Compound & Symmetry & Theory & Remark & Result \\
\hline
rhombohedral Ta$_{2}$Mn$_{3}$Be intermetallic & R$\bar{3}$m & r²SCAN & - & unit-cell volume (hexagonal axes, Z = 3) 224.2 Å³; volume per atom 12.45 Å³ \\
orthorhombic Rh$_{3}$NiAl$_{6}$ intermetallic & Amm2 & r²SCAN & - & unit cell volume 268.8 Å³; number of formula units Z 2 \\
orthorhombic Ti$_{3}$VSiC$_{2}$ & Cmcm & HSE & - & unit cell volume (28 atoms) 335.4 Å³ \\
rhombohedral magnesium telluride (MgTe$_{2}$) & R$\bar{3}$m & PET-OMAD-S (machine-learned potential) & - & volume of the conventional unit cell (hexagonal axes, Z = 3) 288.5 Å³ \\
monoclinic ordered Ta$_{0.5}$Nb$_{1.5}$O$_{5}$ & Pm & LDA & - & cell volume V (14 atoms) 233.3 Å³ \\
orthorhombic strontium titanium oxide (SrTiO$_{3}$) & Amm2 & GGA-PBE & - & conventional cell volume 123.0 Å³; number of formula units Z 2; volume per atom 12.30 Å³ \\
tetragonal Mo$_{3}$GeSi$_{5}$ & I4mm & GGA-PBEsol & - & volume of the conventional unit cell (18 atoms) 243.9 Å³; volume per atom 13.55 Å³ \\
cubic PoO$_{2}$ & Fm$\bar{3}$m & r2SCAN+U & - & unit cell volume (Z = 4) 162.1 Å³ \\
KCaH3 & Pm-3m & r²SCAN & - & unit cell volume 88.35 Å³; number of formula units Z 1 \\
triclinic SbC$_{2}$H$_{5}$Cl$_{2}$ & P$\bar{1}$ & r2SCAN+rVV10 & - & cell volume 278.0 Å³; number of atoms in the cell 20 \\
orthorhombic mercury tin bismuth antimonide (HgSnBiSb) & I2$_{1}$2$_{1}$2$_{1}$ & GGA-PBEsol & - & cell volume V (Z = 4) 574.3 Å³; volume per atom 35.89 Å³ \\
orthorhombic palladium nickel platinum silicide (PdNiPtSi$_{2}$) & Pmc2$_{1}$ & HSE & - & cell volume 131.5 Å³; number of formula units Z 2 \\
scheelite-type TmVO$_{4}$ & - & r²SCAN & - & unit cell volume 271.9 Å³; number of formula units Z 4 \\
triclinic K$_{2}$Na$_{2}$P$_{4}$O$_{12}$·2H$_{2}$O & P$\bar{1}$ & r²SCAN & - & unit cell volume (Z = 2) 667.2 Å³; volume per atom 12.83 Å³ \\
tetragonal calcium bismuth oxide (Ca$_{5}$Bi$_{2}$O$_{2}$) & P4/mmm & SevenNet-0 (machine-learned potential) & - & volume of the unit cell (Z = 1) 223.5 Å³ \\
Ba2SrTi3O9 & Cm & GGA-PBEsol & - & cell volume (30 atoms) 373.9 Å³ \\
zinc-blende GaAs & F$\bar{4}$3m & r²SCAN & - & cell volume 182.0 Å³; number of formula units Z 4 \\
orthorhombic cesium vanadium oxide (CsVO$_{3}$) & Pbcm & GGA-PBE & - & cell volume (20 atoms) 457.6 Å³; volume per atom 22.88 Å³ \\
tetragonal lutetium lead vanadium oxide (LuPb$_{2}$VO$_{6}$) & P4/mmm & r²SCAN & - & cell volume V 135.3 Å³; number of formula units Z 1 \\
tetragonal zinc indium tin phosphide (ZnIn$_{2}$SnP$_{4}$) & I$\bar{4}$2m & r2SCANh & - & unit-cell volume (16 atoms) 384.6 Å³; volume per atom 24.04 Å³ \\
cubic rubidium protactinium sulfide (RbPaS$_{3}$) & Pm$\bar{3}$m & r2SCAN+rVV10 & - & unit cell volume 143.7 Å³; number of formula units Z 1; volume per atom 28.74 Å³ \\
rhombohedral tantalum niobium tin carbide (TaNbSnC) & R$\bar{3}$m & r²SCAN & - & volume of the unit cell (hexagonal axes) 392.4 Å³; number of formula units Z 6; volume per atom 16.35 Å³ \\
orthorhombic hafnium tungsten oxide (HfWO$_{5}$) & Amm2 & PET-OMat-S (machine-learned potential) & - & unit cell volume (14 atoms) 204.1 Å³ \\
rhombohedral manganese bismuth telluride (MnBi$_{2}$Te$_{4}$) & R$\bar{3}$m & vdW-DF2 & - & unit cell volume (hexagonal axes) 758.7 Å³; number of atoms in the cell 21; volume per atom 36.13 Å³ \\
orthorhombic V$_{2}$O$_{5}$ & Pmmn & GGA-PBEsol & - & volume of the unit cell (14 atoms) 176.9 Å³ \\
orthorhombic MgPd$_{2}$Ga intermetallic & Cmcm & HSE & - & unit cell volume (16 atoms) 241.1 Å³ \\
Mg3Ag4In & R-3m & r²SCAN & - & conventional cell volume (hexagonal axes) 441.1 Å³; number of atoms in the cell 24; volume per atom 18.38 Å³ \\
cubic Pb$_{2}$MnTeO$_{6}$ & Fm$\bar{3}$m & r²SCAN & not the ground state & unit cell volume 529.6 Å³; number of formula units Z 4; volume per atom 13.24 Å³ \\
cubic manganese vanadium oxide (MnV$_{2}$O$_{4}$) & Fd$\bar{3}$m & r2SCAN0 & - & volume of the conventional unit cell 613.2 Å³; number of atoms in the cell 56 \\
tetragonal SrMgCu$_{2}$ intermetallic & P4/mmm & r²SCAN & - & cell volume 83.04 Å³; number of formula units Z 1; volume per atom 20.76 Å³ \\
trigonal AlMo intermetallic & P3m1 & PET-OMAD-S (machine-learned potential) & - & unit cell volume (6 atoms) 92.32 Å³ \\
triclinic C$_{14}$H$_{32}$Br$_{6}$P$_{2}$Se & P$\bar{1}$ & r2SCAN+rVV10 & - & cell volume (55 atoms) 609.4 Å³ \\